Computed values

NiHf2N2 (P-3m1) was studied in r²SCAN, where its total magnetic moment equals 0.00 μB/formula unit. MnCoPt2O6 (Cmmm) was studied in r²SCAN, where its total magnetic moment equals 0.01 μB/formula unit. Within optB86b-vdW, Y2ZnTe (R-3m) is found to have a total magnetic moment of 0.00 μB/formula unit. RbBe2(BO3)F2 (R32) was studied in r²SCAN, where its total magnetic moment equals 0.00 μB/formula unit. Mn2PdNi3 (P2/m) was studied in GGA-PBEsol (remark: another spin order may be lower), where its total magnetic moment equals 9.26 μB/formula unit. RbCd18Zn17Se35Cl (Pm) was studied in HSEsol, where its total magnetic moment equals 0.00 μB/formula unit. Within GGA-PBEsol, ScRh3 (Pm-3m) is found to have a total magnetic moment of 0.00 μB/formula unit. Ni4TiSiO8 (F-43m) was studied in DFT-LDA (remark: another spin order may be lower), where its total magnetic moment equals 8.00 μB/formula unit. VPt2Al (Fm-3m) was studied in r²SCAN (remark: another spin order may be lower), where its total magnetic moment equals 2.38 μB/formula unit. RuNi2Pt3 (Amm2) was studied in r²SCAN (remark: another spin order may be lower), where its total magnetic moment equals 4.49 μB/formula unit. Within GGA-PBE, AgF5 (P2_1/c) is found to have a total magnetic moment of 0.00 μB/formula unit. Within r²SCAN, Nb3B2 (P4/mbm) is found to have a total magnetic moment of 0.00 μB/formula unit. WMoF6 (P2/c) was studied in r2SCAN+U, where its total magnetic moment equals 0.00 μB/formula unit. Within r²SCAN, CoFe (P-3m1) (remark: not the ground state) is found to have a total magnetic moment of 4.48 μB/formula unit. Within r2SCAN+rVV10, PdSnS2 (C2/c) is found to have a total magnetic moment of 0.00 μB/formula unit. Within r²SCAN, Fe6GeSi (Fm-3m) is found to have a total magnetic moment of 15.37 μB/formula unit. Within r²SCAN, Ir2Si3 (P6_3/mmc) is found to have a total magnetic moment of 0.00 μB/formula unit. IrPt (R-3m) was studied in r²SCAN, where its total magnetic moment equals 0.00 μB/formula unit. Within r²SCAN, Zr6RuAl2 (P-62m) is found to have a total magnetic moment of 0.00 μB/formula unit. IrCu2Zn (R3m) was studied in r²SCAN, where its total magnetic moment equals 0.00 μB/formula unit. Li2CuF4 (P4_122) was studied in r²SCAN, where its total magnetic moment equals 0.00 μB/formula unit. Within r2SCAN+rVV10, tetragonal PbTiO3 (P4mm) is found to have a total magnetic moment of 0.00 μB/formula unit. LuBi2O4I (P4/mmm) was studied in r²SCAN, where its total magnetic moment equals 0.00 μB/formula unit. Within GGA-PBE, Pt2B2O (I4/mmm) is found to have a total magnetic moment of 0.00 μB/formula unit.